| crystal | symmetry | method | result | experiment |
|---|---|---|---|---|
| zinc silicate-V | - | HSE06 | calculated VBM–CBM gap 4.2 eV | Zn2SiO4 (willemite, R-3): band gap 5.4 eV |
| tetraphosphorus hexaoxide (P4O6) | #11 | r2SCAN+rVV10 shifted to the HSE06 gap | long-wavelength limit of the optical refractive index n_∞ 1.80; ε_∞ 3.23; 589 nm refractive index 1.84; optical birefringence (λ → ∞) 0.126; birefringence value (Δn) at λ = 589 nm 0.151; reciprocal dispersive power 28 | - |
| Cs3Ce2AcSe6 | C2/m | r2SCAN+rVV10 | Ce-site μ_spin magnitude (incl. SOC) 1.01 μB | - |
| Tl2PtAs4Se8 | #2 | HSE06 | calculated E_g (direct) 1.70 eV; calculated SOC-corrected band gap 1.39 eV | - |